DFT results

NaBO2 (space group R-3c) by PBEsol, of the electrons alone, at long wavelengths -> refractive index 1.580, double refraction 0.124 [experiment: refractive index 1.461 (at 589 nm, least principal value)]
monoclinic Zn₄MgSrP₄ (space group P2₁/m) by r²SCAN, of the electrons alone, at long wavelengths -> refractive index 3.206, double refraction 0.064